DFT results

tetragonal Sc2La2BaO7 (space group P4_2/mnm), La antisite on the Sc site
functional: r2SCAN with HSE06 band edges
ZPL position for electron capture by a center of charge +1: 4.58 eV
Franck-Condon shift dFC for capture of an electron by a center of charge +1: 1.17 eV
mean phonon energy Eph for capture of an electron by the +1 charge state: 53 meV
lower-bound Huang-Rhys factor for capture of an electron by the defect with charge +1: 21.9
classical electron capture barrier for charge state +1: 2.49 eV
luminescence peak if a centre of charge +1 captures an electron radiatively: 3.42 eV

tetragonal GaMnBr2F (space group P4/mmm)
functional: r2SCAN+U
net spin moment: 0.00 Bohr magnetons per atom